Calculated properties

| compound | space group | method | result |
|---|---|---|---|
| cobalt iron sulfide (CoFeS2) | Aem2, orthorhombic | r2SCAN+rVV10 | shear modulus G 23.4 GPa; Young's modulus E 57.3 GPa; negative ratio of transverse to axial strain 0.22; ρ 4.20 g/cm^3; bulk modulus (K) 27.5 GPa; Ranganathan–Ostoja-Starzewski anisotropy index 2.0 |
| Cm4Po3S4 | C2/m, monoclinic | r2SCAN+rVV10 | splitting between the top valence band and the next same-spin band 0.31 eV |